First-principles data

compound  space group  system  theory  remark  result
CaO2  C2/c  N_O defect  HSE  -  ε(+/0) − E_v 1.81 eV; E_c − ε(+/0) 3.36 eV; ε(0/-) − E_v 2.99 eV; E_c − ε(0/-) 2.18 eV
Ba2BiSbO6  C2/m  La on Ba's site  HSE  -  ε(+/-) − E_v 2.54 eV; E_c − ε(+/-) 0.27 eV
K3Na2SnP3  Cmce  Sn vacancy  HSE  further charges may be stable  ε(2+/+) − E_v 0.71 eV; E_c − ε(2+/+) 1.12 eV; ε(+/0) − E_v 0.85 eV; E_c − ε(+/0) 0.97 eV
Sn7GeO16  Immm  H_i defect  DD-RSH-CAM  -  ε(+/0) − E_v 4.13 eV; E_c − ε(+/0) 0.02 eV
cubic Hf3N4  I-43d  interstitial N  r2SCAN with HSE06 band edges  -  ε(+/0) − E_v 0.55 eV; E_c − ε(+/0) 1.40 eV; ε(0/-) − E_v 0.65 eV; E_c − ε(0/-) 1.30 eV
Y3ONS2  C2/m  Mg on Y's site, site 4i at 0.2 0 0.67  HSE  further charges may be stable  ε(0/-) − E_v 0.73 eV; E_c − ε(0/-) 2.51 eV
Al4C2SeS  I-4  Va_Se defect  HSE  further charges may be stable  ε(2+/+) − E_v 1.32 eV; E_c − ε(2+/+) 0.96 eV; ε(+/0) − E_v 1.52 eV; E_c − ε(+/0) 0.77 eV
β-Ga2O3  C2/m  Ti_i defect  HSE  further charges may be stable  ε(2+/+) − E_v 4.09 eV; E_c − ε(2+/+) 0.12 eV; ε(+/0) − E_v 4.18 eV; E_c − ε(+/0) 0.03 eV